{"formula": "Ba3GeI2", "sg": "Fddd, orthorhombic", "xc": "r2SCAN+rVV10", "formation energy relative to the convex hull [meV atom⁻¹]": 0.0, "atomisation energy per atom [eV atom⁻¹]": 3.72, "D_calc [g cm⁻³]": 4.71, "spin-orbit-corrected formation energy per atom [eV atom⁻¹]": -1.433}
{"formula": "SrGaOsO5", "sg": "C2/c, monoclinic", "xc": "DFT (r2SCAN)", "formation energy relative to the convex hull [meV atom⁻¹]": 0.0, "atomisation energy per atom [eV atom⁻¹]": 5.40, "D_calc [g cm⁻³]": 6.79, "spin-orbit-corrected formation energy per atom [eV atom⁻¹]": -2.035}
{"formula": "SrSbS2F", "sg": "P-1, triclinic", "xc": "r2SCAN+rVV10", "formation energy relative to the convex hull [meV atom⁻¹]": 0.0, "atomisation energy per atom [eV atom⁻¹]": 4.36, "D_calc [g cm⁻³]": 4.32, "spin-orbit-corrected formation energy per atom [eV atom⁻¹]": -1.996}
{"formula": "neodymium orthovanadate", "sg": "I4_1/amd, tetragonal", "xc": "DFT (r2SCAN)", "remark": "4f levels left out", "formation energy relative to the convex hull [meV atom⁻¹]": 0.0, "D_calc [g cm⁻³]": 4.93}
{"formula": "Na3LaHo2Te6", "sg": "C2/m, monoclinic", "xc": "r2SCAN+rVV10", "remark": "4f levels left out", "formation energy relative to the convex hull [meV atom⁻¹]": 5, "D_calc [g cm⁻³]": 5.66, "spin-orbit-corrected formation energy per atom [eV atom⁻¹]": -1.570}
{"formula": "Na2TlBO3", "sg": "Pmmn", "xc": "DFT (r2SCAN)", "formation energy relative to the convex hull [meV atom⁻¹]": 15, "atomisation energy per atom [eV atom⁻¹]": 4.61, "D_calc [g cm⁻³]": 5.42, "spin-orbit-corrected formation energy per atom [eV atom⁻¹]": -1.884}
{"formula": "K2Ce2MnSe6", "sg": "C2/m, monoclinic", "xc": "r2SCAN+rVV10", "formation energy relative to the convex hull [meV atom⁻¹]": 82, "atomisation energy per atom [eV atom⁻¹]": 4.33, "D_calc [g cm⁻³]": 4.40}
{"formula": "La5Ta2O12", "sg": "C2/m, monoclinic", "xc": "DFT (r2SCAN)", "formation energy relative to the convex hull [meV atom⁻¹]": 38, "atomisation energy per atom [eV atom⁻¹]": 7.23, "D_calc [g cm⁻³]": 6.98, "spin-orbit-corrected formation energy per atom [eV atom⁻¹]": -3.562}
{"formula": "LaZnInSe3", "sg": "P2_1/m, monoclinic", "xc": "r2SCAN+rVV10", "formation energy relative to the convex hull [meV atom⁻¹]": 95, "atomisation energy per atom [eV atom⁻¹]": 4.05, "D_calc [g cm⁻³]": 5.69}
{"formula": "CsAgBrCl", "sg": "P4/nmm, tetragonal", "xc": "r2SCAN+rVV10", "formation energy relative to the convex hull [meV atom⁻¹]": 16, "atomisation energy per atom [eV atom⁻¹]": 3.06, "D_calc [g cm⁻³]": 4.47}
{"formula": "Li7CmO6", "sg": "P1, triclinic", "xc": "DFT (r2SCAN)", "formation energy relative to the convex hull [meV atom⁻¹]": 51, "atomisation energy per atom [eV atom⁻¹]": 4.38, "D_calc [g cm⁻³]": 4.62, "total magnetic moment [μB per formula unit]": 5, "spin-orbit-corrected formation energy per atom [eV atom⁻¹]": -2.131}
{"formula": "bis(methylammonium) hexafluorosilicate", "sg": "Pnnm, orthorhombic", "xc": "r2SCAN+rVV10", "formation energy relative to the convex hull [meV atom⁻¹]": 49, "atomisation energy per atom [eV atom⁻¹]": 4.06, "D_calc [g cm⁻³]": 1.73}
{"formula": "BaWF5", "sg": "C2/c", "xc": "r2SCAN+U", "formation energy relative to the convex hull [meV atom⁻¹]": 109, "D_calc [g cm⁻³]": 5.01}
{"formula": "vanadium trifluoride", "sg": "C2/c, monoclinic", "experiment": "VF3 (hexagonal, R-3c): density 3.363 g/cm³", "xc": "r2SCAN+U", "formation energy relative to the convex hull [meV atom⁻¹]": 0.0, "D_calc [g cm⁻³]": 3.57}
{"formula": "BaTi3Nb4O17", "sg": "Cmcm, orthorhombic", "xc": "DFT (r2SCAN)", "formation energy relative to the convex hull [meV atom⁻¹]": 15, "atomisation energy per atom [eV atom⁻¹]": 6.72, "D_calc [g cm⁻³]": 4.86}
{"formula": "La10Re2Br15", "sg": "P-1, triclinic", "xc": "r2SCAN+rVV10", "formation energy relative to the convex hull [meV atom⁻¹]": 25, "atomisation energy per atom [eV atom⁻¹]": 4.71, "D_calc [g cm⁻³]": 5.13, "spin-orbit-corrected formation energy per atom [eV atom⁻¹]": -1.716}
{"formula": "palladium(IV) chloride", "sg": "C2/c, monoclinic", "xc": "r2SCAN+rVV10", "formation energy relative to the convex hull [meV atom⁻¹]": 16, "atomisation energy per atom [eV atom⁻¹]": 2.49, "D_calc [g cm⁻³]": 3.58}
{"formula": "Na2Ce2US6", "sg": "C2/m, monoclinic", "xc": "r2SCAN+rVV10", "formation energy relative to the convex hull [meV atom⁻¹]": 72, "atomisation energy per atom [eV atom⁻¹]": 5.18, "D_calc [g cm⁻³]": 4.37}
{"formula": "Cs3SmF6", "sg": "C2/m, monoclinic", "xc": "DFT (r2SCAN)", "remark": "4f levels left out", "formation energy relative to the convex hull [meV atom⁻¹]": 17, "D_calc [g cm⁻³]": 4.48}
{"formula": "Ag3ZnF8", "sg": "Cm, monoclinic", "xc": "DFT (r2SCAN)", "formation energy relative to the convex hull [meV atom⁻¹]": 94, "atomisation energy per atom [eV atom⁻¹]": 2.98, "D_calc [g cm⁻³]": 4.57}
{"formula": "CuAl2Cr3Se8", "sg": "R3m", "xc": "DFT (r2SCAN)", "formation energy relative to the convex hull [meV atom⁻¹]": 7, "atomisation energy per atom [eV atom⁻¹]": 3.84, "D_calc [g cm⁻³]": 5.20}
{"formula": "RaThSb2", "sg": "R-3m", "xc": "r2SCAN+rVV10", "formation energy relative to the convex hull [meV atom⁻¹]": 0.0, "atomisation energy per atom [eV atom⁻¹]": 4.58, "D_calc [g cm⁻³]": 7.46, "spin-orbit-corrected formation energy per atom [eV atom⁻¹]": -1.188}
{"formula": "Rb2LiU2S6", "sg": "C2/m, monoclinic", "xc": "r2SCAN+rVV10", "formation energy relative to the convex hull [meV atom⁻¹]": 17, "atomisation energy per atom [eV atom⁻¹]": 4.74, "D_calc [g cm⁻³]": 4.44, "spin-orbit-corrected formation energy per atom [eV atom⁻¹]": -1.683}
{"formula": "C2H20GaNO14S2", "sg": "P21", "xc": "r2SCAN+rVV10", "formation energy relative to the convex hull [meV atom⁻¹]": 52, "atomisation energy per atom [eV atom⁻¹]": 3.93, "D_calc [g cm⁻³]": 1.97}